wolframite-type GaO<sub>4</sub>Ta, Ta monovacancy by r2SCAN with HSE06 band edges (remark: further charges may be stable) => ε(-1/-4) − E<sub>v</sub> 2.50 eV, E<sub>c</sub> − ε(-1/-4) 2.65 eV, ε(-4/-5) − E<sub>v</sub> 2.73 eV, E<sub>c</sub> − ε(-4/-5) 2.42 eV
CdBeSi2P4 [I-4, no. 82], point defect Cr_Cd by r2SCAN with HSE06 band edges => ε(+2/+1) − E<sub>v</sub> 0.11 eV, E<sub>c</sub> − ε(+2/+1) 1.95 eV, ε(+1/0) − E<sub>v</sub> 0.71 eV, E<sub>c</sub> − ε(+1/0) 1.34 eV, ε(0/-1) − E<sub>v</sub> 1.39 eV, E<sub>c</sub> − ε(0/-1) 0.67 eV
rutile GeO<sub>2</sub> [P4<sub>2</sub>/mnm, tetragonal], Ga on the Ge site by r2SCAN with HSE06 band edges (remark: further charges may be stable) => ε(0/-1) − E<sub>v</sub> 0.66 eV, E<sub>c</sub> − ε(0/-1) 3.07 eV
BN [F-43m, cubic], H interstitial defect by PBE0 => ε(+1/0) − E<sub>v</sub> 4.31 eV, ε(0/-1) − E<sub>v</sub> 4.35 eV
wolframite-type InO<sub>4</sub>V, native vanadium interstitial by HSE06 (remark: further charges may be stable) => ε(+5/+4) − E<sub>v</sub> 1.56 eV, E<sub>c</sub> − ε(+5/+4) 1.48 eV, ε(+4/+1) − E<sub>v</sub> 1.65 eV, E<sub>c</sub> − ε(+4/+1) 1.38 eV
BiO<sub>4</sub>Y [P2/c, monoclinic], H interstitial defect by DD-RSH-CAM => ε(+1/0) − E<sub>v</sub> 3.03 eV, E<sub>c</sub> − ε(+1/0) 0.01 eV
I<sub>5</sub>Rb<sub>3</sub>Tl<sub>2</sub> [C2/m, monoclinic], Pb on the Tl site by r2SCAN+rVV10 with HSE06 band edges => ε(+1/0) − E<sub>v</sub> 2.88 eV, E<sub>c</sub> − ε(+1/0) 0.92 eV, ε(0/-1) − E<sub>v</sub> 2.94 eV, E<sub>c</sub> − ε(0/-1) 0.86 eV, ε(-1/-2) − E<sub>v</sub> 3.64 eV, E<sub>c</sub> − ε(-1/-2) 0.17 eV
C-type La<sub>2</sub>O<sub>3</sub>, N on the O site by r2SCAN with HSE06 band edges => ε(+3/+2) − E<sub>v</sub> 1.03 eV, E<sub>c</sub> − ε(+3/+2) 3.90 eV, ε(0/-1) − E<sub>v</sub> 2.19 eV, E<sub>c</sub> − ε(0/-1) 2.73 eV
BaIn<sub>2</sub>O<sub>4</sub> [P2<sub>1</sub>/c, monoclinic], In monovacancy, site multiplicity 4, Wyckoff letter e, coordinates 0.44 0.25 0.45 by HSE06 => ε(+3/+2) − E<sub>v</sub> 0.42 eV, E<sub>c</sub> − ε(+3/+2) 2.36 eV, ε(+2/+1) − E<sub>v</sub> 0.65 eV, E<sub>c</sub> − ε(+2/+1) 2.13 eV, ε(+1/0) − E<sub>v</sub> 1.08 eV, E<sub>c</sub> − ε(+1/0) 1.70 eV
ordered CuGaSe<sub>1.5</sub>S<sub>0.5</sub> [C2, monoclinic], Ga-on-Cu antisite defect by HSE06 (remark: further charges may be stable) => ε(+2/0) − E<sub>v</sub> 1.15 eV, E<sub>c</sub> − ε(+2/0) 0.39 eV
BaSm2PtO5 [P4/mbm], N on O's site, site 8k at 0.36 0.86 0.26 by r2SCAN with HSE06 band edges (remark: 4f levels left out) => ε(0/-1) − E<sub>v</sub> 1.64 eV, E<sub>c</sub> − ε(0/-1) 2.26 eV
Ag2HgSnSe4 [Pmn21], Ag on Hg's site by r2SCAN+rVV10 with HSE06 band edges => ε(0/-1) − E<sub>v</sub> 0.07 eV, E<sub>c</sub> − ε(0/-1) 0.37 eV
LaCuS2 [P21/c], interstitial S by r2SCAN with HSE06 band edges (remark: further charges may be stable) => ε(0/-2) − E<sub>v</sub> 1.68 eV, E<sub>c</sub> − ε(0/-2) 0.51 eV
BaTe<sub>4</sub>Y<sub>2</sub> [Pnma, orthorhombic], H interstitial defect by HSE06 => ε(+1/-1) − E<sub>v</sub> 0.74 eV, E<sub>c</sub> − ε(+1/-1) 0.67 eV
rutile O<sub>2</sub>Sn [P4<sub>2</sub>/mnm, tetragonal], Ba on the Sn site by HSE06 => ε(+2/+1) − E<sub>v</sub> 0.74 eV, E<sub>c</sub> − ε(+2/+1) 2.10 eV, ε(+1/0) − E<sub>v</sub> 0.76 eV, E<sub>c</sub> − ε(+1/0) 2.08 eV, ε(0/-1) − E<sub>v</sub> 0.79 eV, E<sub>c</sub> − ε(0/-1) 2.05 eV
MgGa2Se2S2 [R-3m], N on S's site by HSE06 (remark: further charges may be stable) => ε(0/-1) − E<sub>v</sub> 0.58 eV, E<sub>c</sub> − ε(0/-1) 1.80 eV
Ca<sub>2</sub>O<sub>4</sub>Zr [Pbam, orthorhombic], Ca monovacancy by HSE06 (remark: further charges may be stable) => ε(+2/0) − E<sub>v</sub> 0.86 eV, E<sub>c</sub> − ε(+2/0) 4.61 eV, ε(0/-2) − E<sub>v</sub> 0.94 eV, E<sub>c</sub> − ε(0/-2) 4.53 eV
AsCdPSi [Cc, monoclinic], Si monovacancy by r2SCAN with HSE06 band edges => ε(-2/-3) − E<sub>v</sub> 1.41 eV, E<sub>c</sub> − ε(-2/-3) 0.41 eV, ε(-3/-4) − E<sub>v</sub> 1.46 eV, E<sub>c</sub> − ε(-3/-4) 0.36 eV
BaCl<sub>2</sub>·H<sub>2</sub>O [Pnma, orthorhombic], Cl-on-O antisite defect by r2SCAN with HSE06 band edges => ε(+1/-1) − E<sub>v</sub> 2.75 eV, E<sub>c</sub> − ε(+1/-1) 3.87 eV
Ba<sub>4</sub>Nb<sub>2</sub>O<sub>12</sub>Te [R3m, rhombohedral], N on the O site, 9b position, fractional coordinates 0.17, 0.83, 0.33 by r2SCAN with HSE06 band edges => ε(0/-1) − E<sub>v</sub> 1.58 eV, E<sub>c</sub> − ε(0/-1) 2.85 eV
NaSe<sub>2</sub>Sm [R-3m, rhombohedral], native Na interstitial by r2SCAN+rVV10 with HSE06 band edges (remark: 4f levels left out) => ε(+1/0) − E<sub>v</sub> 2.50 eV, E<sub>c</sub> − ε(+1/0) 0.04 eV
orthorhombic inverse perovskite Ca<sub>3</sub>OSi [Pnma, orthorhombic], O-on-Si antisite defect by r2SCAN with HSE06 band edges (remark: further charges may be stable) => ε(+1/0) − E<sub>v</sub> 0.39 eV, E<sub>c</sub> − ε(+1/0) 0.23 eV
BLi<sub>3</sub>O<sub>3</sub> [P2<sub>1</sub>/c, monoclinic], F on the O site, site multiplicity 4, Wyckoff letter e, coordinates 0.47 0.14 0.4 by HSE06 => ε(+1/-1) − E<sub>v</sub> 5.14 eV, E<sub>c</sub> − ε(+1/-1) 2.13 eV
P<sub>10</sub>Si<sub>7</sub>Sr [P1, triclinic], S on the P site, on the 1a site, fractional coordinates 0.55, 0.16, 0.91 by r2SCAN with HSE06 band edges => ε(+1/0) − E<sub>v</sub> 1.34 eV, E<sub>c</sub> − ε(+1/0) 0.02 eV
C<sub>11</sub>H<sub>10</sub>Cu<sub>2</sub>I<sub>2</sub>N<sub>2</sub>S [P-1, triclinic], I monovacancy, 2i site at (0.4, 0.23, 0.56) by DD-RSH-CAM => ε(+1/0) − E<sub>v</sub> 3.31 eV, E<sub>c</sub> − ε(+1/0) 1.02 eV
half-Heusler HfCoSb [F-43m], Sb vacancy by r2SCAN with HSE06 band edges => ε(+1/0) − E<sub>v</sub> 0.72 eV, E<sub>c</sub> − ε(+1/0) 0.76 eV, ε(0/-1) − E<sub>v</sub> 0.81 eV, E<sub>c</sub> − ε(0/-1) 0.67 eV, ε(-1/-2) − E<sub>v</sub> 0.97 eV, E<sub>c</sub> − ε(-1/-2) 0.51 eV
2H-S<sub>2</sub>W [P6<sub>3</sub>/mmc, hexagonal], F on the S site by r2SCAN+rVV10 with HSE06 band edges => ε(+1/0) − E<sub>v</sub> 0.63 eV, E<sub>c</sub> − ε(+1/0) 1.03 eV, ε(0/-1) − E<sub>v</sub> 1.43 eV, E<sub>c</sub> − ε(0/-1) 0.23 eV
Al<sub>5</sub>As<sub>3</sub>S<sub>3</sub> [Pmm2, orthorhombic], Mg on the Al site, Wyckoff site 2g, x = 0, y = 0.35, z = 0.03 by DD-RSH-CAM (remark: further charges may be stable) => ε(0/-1) − E<sub>v</sub> 0.59 eV, E<sub>c</sub> − ε(0/-1) 2.08 eV
AlCOSc [P6<sub>3</sub>mc, hexagonal], Si on the Al site by r2SCAN with HSE06 band edges (remark: further charges may be stable) => ε(+1/0) − E<sub>v</sub> 2.15 eV, E<sub>c</sub> − ε(+1/0) 0.02 eV
zircon-type BiO<sub>4</sub>V, F on the O site by r2SCAN with HSE06 band edges (remark: further charges may be stable) => ε(+1/0) − E<sub>v</sub> 2.76 eV, E<sub>c</sub> − ε(+1/0) 0.98 eV
inverse spinel O<sub>4</sub>SnZn<sub>2</sub> [Imma, orthorhombic], Li on the Zn site, on the 4c site with fractional coordinates (0.25, 0.25, 0.25) by DD-RSH-CAM (remark: further charges may be stable) => ε(+1/-1) − E<sub>v</sub> 1.17 eV, E<sub>c</sub> − ε(+1/-1) 3.14 eV
AlAs<sub>2</sub>K<sub>3</sub> [P-1, triclinic], C on the As site, 2i site at (0.37, 0.28, 0.65) by HSE06 => ε(+2/+1) − E<sub>v</sub> 0.55 eV, E<sub>c</sub> − ε(+2/+1) 0.60 eV, ε(+1/0) − E<sub>v</sub> 0.62 eV, E<sub>c</sub> − ε(+1/0) 0.54 eV